## 54R-ZnS (space group R3m, #160)
r2SCAN results
mean electron effective mass: 0.22 m_e
observed: ZnS (phase not stated): electron mass 0.28 m_e (300 K)

## Be4SO7 (space group F-43m, #216)
LDA results
mean electron effective mass: 0.36 m_e

## SrZnBiH (space group P3m1)
r2SCAN results
mean electron effective mass: 0.07 m_e

## BTe3O3F15 (space group P63/m, #176), (0001) biaxial strain, ε = -3%
HSE06+D3 results
mean electron effective mass: 1.05 m_e

## SrSnF4 (space group P4/nmm)
r2SCAN+rVV10 results
mean electron effective mass: 0.67 m_e

## Cs2Rb2BeAs2 (space group R-3m, #166)
r2SCAN+rVV10 results
mean electron effective mass: 0.31 m_e

## EuGdCuO4 (space group I4mm, #107)
r2SCAN results
mean electron effective mass: 0.87 m_e

## Rb4P2S6·6H2O (space group P21/c, #14)
r2SCAN results
mean electron effective mass: 1.50 m_e

## Al4GaSb4As (space group Imm2, #44)
vdW-DF-cx results
mean electron effective mass: 0.10 m_e

## PbZrO3 (space group I4/mcm, #140)
r2SCAN results
mean electron effective mass: 0.34 m_e

## Ce3Ti2N6 (space group I4/mmm)
r2SCAN results
mean electron effective mass: 5.00 m_e

## Li2BeCl4 (space group Pnma, #62)
r2SCAN results
mean electron effective mass: 0.51 m_e

## Na3Sc2PuS6 (space group C2/m)
r2SCAN results
mean electron effective mass: 28.00 m_e

## kesterite Cu2ZnGeS4
HSE06 results
mean electron effective mass: 0.21 m_e

## CsScSn2F8 (space group P-1, #2)
r2SCAN results
mean electron effective mass: 0.80 m_e

## Na2LiSbS4 (space group P-42m, #111)
HSE06 results
mean electron effective mass: 0.69 m_e

## C4H4O2 (space group P-1), at 2 GPa
MN15-L results
remark: doubtful
mean electron effective mass: 1.95 m_e

## LiY2AgSe4 (space group P2/m)
r2SCAN results
mean electron effective mass: 0.66 m_e

## C5H9ErN2O8 (space group C2221)
r2SCAN+rVV10 results
mean electron effective mass: 6.10 m_e

## Ba2CuAg3O4 (space group C2/m, #12)
PBEsol results
mean electron effective mass: 1.25 m_e

## Pb2SSe (space group R3m)
optPBE-vdW results
mean electron effective mass: 0.31 m_e

## AsGaO2S (space group P4mm)
PBEsol results
mean electron effective mass: 0.25 m_e

## MgCd2ZnSe4 (space group P3m1)
r2SCAN+D3(BJ) results
mean electron effective mass: 0.14 m_e

## KTlAg2I4 (space group I222, #23)
r2SCAN+rVV10 results
mean electron effective mass: 1.80 m_e

## FrNaAg2Po2 (space group P-3m1)
r2SCAN+rVV10 results
mean electron effective mass: 0.04 m_e

## MgCd7S4Se4 (space group P3m1, #156)
PBEsol results
mean electron effective mass: 0.10 m_e

## HfZrTiPtS8 (space group P2/m, #10)
rev-vdW-DF2 results
remark: doubtful: the gap is so narrow that the bands may be inverted
mean electron effective mass: 0.53 m_e

## RbNaNiP2 (space group Cmcm, #63)
r2SCAN results
mean electron effective mass: 1.30 m_e

## Ba4BiSb3O10 (space group P1, #1)
PBEsol results
remark: doubtful: two programs disagree under PBEsol
mean electron effective mass: 0.85 m_e

## Ba2GdUO6 (space group Fm-3m, #225)
r2SCAN+U results
mean electron effective mass: 2.50 m_e

## (NH4)4(HTeOF3)(HTeSO5F3)(SO4) (space group P1, #1)
r2SCAN+rVV10 results
mean electron effective mass: 4.50 m_e

## CsMgH2F (space group P4/mmm, #123)
SOGGA results
mean electron effective mass: 0.37 m_e